First-principles data

Sr3Ge2B6O16 (space group #2) by r²SCAN → electron density of states mass 0.62 m_e, effective density of conduction states at 300 K 1.2e+19 per cm³, distance to the next conduction band 1.05 eV, hole mass 9.6 m_e, hole density of states mass 11 m_e, effective density of valence states at 300 K 9.1e+20 per cm³